DFT results

MoNiO4 (space group P2_1/c) by r2SCAN+U -> stiffness coefficient c44 39.8 GPa, stiffness coefficient c55 44.8 GPa, stiffness coefficient c66 49.0 GPa, stiffness coefficient c15 -2.9 GPa, stiffness coefficient c25 -6.8 GPa, stiffness coefficient c35 8.0 GPa
inverse spinel CuFe2O4 (space group Imma), temp. 600 K by r2SCAN+U -> lattice thermal conductivity along the a axis within a single 100 nm grain 5.6 W/m·K, phonon thermal conductivity in the b direction inside one 100 nm grain 6.3 W/m·K, grain-interior phonon thermal conductivity parallel to c at 100 nm grain size 3.3 W/m·K
CrTeS4 (space group P2/m) by r2SCAN+rVV10 -> stiffness coefficient c11 162 GPa, stiffness coefficient c12 32.5 GPa, stiffness coefficient c13 13.6 GPa, stiffness coefficient c22 142 GPa, stiffness coefficient c23 14.0 GPa, stiffness coefficient c33 29.4 GPa
Heusler Co2GaMn, (110)-oriented surface, top layer Co2GaMn, then Co2GaMn by r2SCAN -> γ_surf 2.07 J/m2
Y3Cu3Al8 (space group Immm) by r2SCAN -> wavelength of the reflectance dip 720 nm, reflectance at the dip minimum 55 %
FIrO2 (space group Cc) by HSE06 -> theoretical E_g (with SOC) 0.00 eV
Br4InK3 (space group I4/mmm), (001) biaxial strain, ε_∥ = +3.6%, ε_⊥ = 0 by r2SCAN -> frequency of the lowest Γ-point optical mode (negative values denote imaginary frequencies) -37.09 1/cm, average ε_∞ 3.014, directionally averaged long-wavelength refractive index 1.736
TiOF (space group P4/mmm), wavelength: 633, thickness: 10 by r2SCAN, from the optical spectrum -> Drude plasma energy ħω_p 5.47 eV